Calculations on Ta₂TeSe₂ (space group P2₁/m) with Meep, on r²SCAN+rVV10 yield a WGP extinction ratio at λ = 365 nm of 29.1 dB and a WGP transmittance T at λ = 365 nm of 65 %.